DFT results

At the r2SCAN meta-GGA level, La4RhIn12 (Im-3m, #229) shows an electrons per atom (filled shells, In 5s) of 1.1, a band centre from the Fermi level (filled shells, In 5s) of -5.32 eV, an electrons per atom (filled shells, In 5p) of 1.9 and a band centre from the Fermi level (filled shells, In 5p) of -2.56 eV.
According to r2SCAN meta-GGA, LiPd3Al (Cmcm, #63) has a volume of 14 Å³ per atom.
According to r2SCAN with HSE06 band edges, the oxygen self-interstitial in brownmillerite-type dicalcium aluminate (remark: further charges may be stable) has an emission width at 300 K (electron capture at charge -1) of 0.70 eV.
At the r2SCAN+rVV10 with HSE06 band edges level, Sb vacancy in Ga4AlSb5 (R3m) (site 3a at 0 0 0.25, in the growth that favours it most) (remark: further charges may be stable) shows a formation energy with Fermi level in mid gap of 2.32 eV.
According to r2SCANh, half-Heusler hafnium nickel tin has an elastic constant C33 of 273 GPa, an elastic constant C44 of 84.6 GPa and an elastic constant C66 of 84.6 GPa.
According to r2SCAN meta-GGA, GeNbS2 (P63/mmc, #194) has a states at the Fermi level per eV per atom of its element (Ge 4s) of 0.071, a states at the Fermi level per eV per atom of its element (Ge 4p) of 0.29, a states at the Fermi level per eV per atom of its element (Nb 4d) of 0.57 and a states at the Fermi level per eV per atom of its element (S 3p) of 0.090.
According to r2SCAN+rVV10, Ge(BF4)2 (C2) has a mean on site force constant (Ge) of 126 N/m, a mean on site force constant (B) of 578 N/m and a mean on site force constant (F) of 223 N/m.
At the GGA-PBEsol level, Ti6InSb2 (P-62m, #189) shows an elastic constant C33 of 141.2 GPa, an elastic constant C44 of 57.42 GPa, a Poisson's ratio (Hill average) of 0.341, a longitudinal speed of sound in a polycrystal of 5.239 km/s, a transverse speed of sound in a polycrystal of 2.573 km/s and an elastic Debye temperature of 325.6 K.